DFT results

LuLaC2 (space group No. 166) was studied in r2SCAN+rVV10, where its unit cell volume (hexagonal axes) equals 206.5 Å³, its number of atoms in the cell equals 12 and its volume per atom equals 17.21 Å³. SnSi7C8 (space group R3m) was studied in PBEsol, where its volume of the conventional unit cell (hexagonal axes) equals 528.2 Å³ and its number of formula units Z equals 3. PdTeI2 (space group P21/m) was studied in r2SCAN+rVV10, where its cell volume V equals 245.8 Å³ and its number of formula units Z equals 2. Within r2SCAN, Mg2CdWSe6 (space group No. 44) is found to have a unit-cell volume of 616.3 Å³ and a number of formula units Z of 2. Within PBE, YTa3Ir2B4 (space group No. 47) is found to have a unit-cell volume of 129.2 Å³ and a number of formula units Z of 1. Pd3MgCu2 (space group No. 164) was studied in EAM (force field) (remark: doubtful: it relaxed to a cell whose proportions differ from the given one's by over 8%), where its volume of the unit cell (Z = 1) equals 89.68 Å³. Within r2SCAN, cubic cobalt diselenide (space group No. 205) is found to have a volume of the conventional unit cell of 203.6 Å³ and a number of atoms in the cell of 12. Within revPBE+D3, tungsten oxytetrafluoride (space group No. 2) (remark: D3 may have made this false) is found to have a unit-cell volume of 380.9 Å³ and a number of formula units Z of 4. YRu2Zn2C (space group P4/mmm) was studied in HSE06, where its unit-cell volume (6 atoms) equals 89.64 Å³. Within PBEsol, GeSiC2 (space group No. 115) is found to have a unit cell volume (4 atoms) of 44.32 Å³ and a volume per atom of 11.08 Å³. Within r2SCAN, Na4Sn4(C2O4)3F6 (space group No. 2) is found to have a volume of the unit cell (Z = 1) of 442.2 Å³ and a volume per atom of 13.82 Å³. Within r2SCAN+rVV10, CdGe2Cl6 (space group No. 164) is found to have a conventional cell volume of 225.3 Å³ and a number of atoms in the cell of 9. Within r2SCAN, Sr2Pd6Ga (space group C2/m) is found to have a conventional cell volume (Z = 2) of 344.4 Å³ and a volume per atom of 19.14 Å³. Within PBE, NiAs-type titanium arsenide is found to have a conventional cell volume (4 atoms) of 71.12 Å³. ZrNiSi2 (space group No. 31) was studied in PBE, where its volume of the conventional unit cell (8 atoms) equals 115.9 Å³ and its volume per atom equals 14.49 Å³. NiRuIn2 (space group No. 123) was studied in r2SCAN, where its unit cell volume (Z = 1) equals 63.40 Å³. Hg4SSe3 (space group No. 215) was studied in PBEsol, where its unit cell volume equals 224.9 Å³ and its number of formula units Z equals 1. Within rigid-ion Morse (force field), Ba2CaTi3O9 (space group No. 123) is found to have a cell volume V of 185.3 Å³, a number of atoms in the cell of 15 and a volume per atom of 12.35 Å³. Within PBE, HfZrTiGeO8 (space group No. 82) is found to have a cell volume V (Z = 2) of 258.6 Å³ and a volume per atom of 10.77 Å³. Within LDA, GeSi5 (space group No. 156) is found to have a volume of the unit cell (Z = 1) of 120.8 Å³ and a volume per atom of 20.14 Å³. Ti3Co2NiGe3 (space group No. 38) was studied in PBE, where its unit cell volume equals 249.7 Å³, its number of formula units Z equals 2 and its volume per atom equals 13.87 Å³. yuanjiangite (AuSn) was studied in PET-MAD-S 1.6 (machine-learned potential), where its unit cell volume (Z = 2) equals 91.90 Å³ and its volume per atom equals 22.97 Å³. Within PBEsol, LaPdZnGe2 (space group No. 119) is found to have a unit cell volume of 188.0 Å³, a number of formula units Z of 2 and a volume per atom of 18.80 Å³. RaCd2Sb2 (space group No. 164) was studied in HSE06, where its volume of the conventional unit cell equals 169.9 Å³, its number of formula units Z equals 1 and its volume per atom equals 33.98 Å³.